First-principles data

Formula, Symmetry, Theory, Remark, Result
trirutile iron(III) tellurate, -, r²SCANh, -, unit cell volume (Z = 2) 191.9 Å³
Mg2AuRh, "P4/mmm, No. 123", optB88-vdW, -, unit cell volume (4 atoms) 65.45 Å³
InBNSb, "P3m1, No. 156", PET-MAD-S 1.6 (machine-learned potential), -, unit cell volume (Z = 1) 69.49 Å³; volume per atom 17.37 Å³
Li8MgNi, "P4/nmm, No. 129", r²SCAN, -, unit cell volume 764.0 Å³; number of formula units Z 4
RbYS2, "R3m, No. 160", SevenNet-0 (machine-learned potential), -, unit cell volume (hexagonal axes) 335.7 Å³; number of formula units Z 3
NpAu2Sn2, "I4/mmm, No. 139", r²SCAN, not the ground state, unit cell volume 240.2 Å³; number of atoms in the cell 10; volume per atom 24.02 Å³
LiAgGa2, "Fm-3m, No. 225", vdW-DF2, -, unit cell volume 316.3 Å³; number of atoms in the cell 16
LiAgAl2Te4, I-4, r²SCAN+rVV10, -, unit cell volume (16 atoms) 478.1 Å³
VSiO4, "I4_1md, No. 109", r²SCAN+U, -, unit cell volume (Z = 4) 210.0 Å³
SrAuBi, "F-43m, No. 216", r²SCAN, -, unit cell volume 363.3 Å³; number of formula units Z 4
KLaHf2O6, Fm-3m, SevenNet-l3i5 (machine-learned potential), -, unit cell volume (Z = 4) 563.7 Å³
CuTa2HS4, "Pmma, No. 51", HSE06+D3, -, unit cell volume (16 atoms) 231.5 Å³; volume per atom 14.47 Å³
Ti2Zr2O, "P4/mmm, No. 123", SevenNet-0 (machine-learned potential), -, unit cell volume (Z = 1) 83.73 Å³; volume per atom 16.75 Å³
potassium tetrathioantimonate, "R3m, No. 160", r²SCAN, -, "unit cell volume (hexagonal axes, Z = 3) 698.9 Å³"
Ca2Ti5O12, "P-1, No. 2", r²SCAN, -, unit cell volume (Z = 1) 206.5 Å³; volume per atom 10.87 Å³
Y2TaPdS6, P21/m, r²SCAN+rVV10, -, unit cell volume 395.6 Å³; number of formula units Z 2